Calculated properties

| Compound | Symmetry | Theory | Result |
|---|---|---|---|
| Bi2SbTe5 | #164 | r2SCAN+rVV10 | volume of the unit cell 1641 Å³; number of formula units Z 6; volume per atom 34.18 Å³ |
| BaPb2Sn3O9 | #123 | optB88-vdW | volume of the unit cell 217.1 Å³; number of atoms in the cell 15; volume per atom 14.47 Å³ |
| Hg2SeS | #1 | SCAN+rVV10 | volume of the unit cell (12 atoms) 309.4 Å³ |
| NbReTe | #216 | r2SCAN | volume of the unit cell (Z = 4) 242.5 Å³; volume per atom 20.21 Å³ |
| Li5HfP3 | #15 | PBEsol | volume of the unit cell (Z = 4) 623.0 Å³; volume per atom 17.30 Å³ |
| LiTlCu2S2 | #129 | r2SCAN | volume of the unit cell (12 atoms) 215.6 Å³; volume per atom 17.97 Å³ |
| Hf2O | P-3m1 | LDA | volume of the unit cell (Z = 1) 43.17 Å³ |
| NbPI | #187 | PBE+D3(BJ) | volume of the unit cell 128.8 Å³; number of formula units Z 2 |
| AlSbO3 | #221 | PBEsol | volume of the unit cell 51.48 Å³; number of formula units Z 1 |
| Cu2ReBr6 | #34 | r2SCAN+rVV10 | volume of the unit cell (18 atoms) 459.4 Å³ |
| W2Re3S6Se4 | #8 | rev-vdW-DF2 | volume of the unit cell 566.9 Å³; number of formula units Z 2; volume per atom 18.90 Å³ |
| BaGaAl | #129 | MACE-MPA-0 (machine-learned potential) | volume of the unit cell (Z = 2) 171.6 Å³ |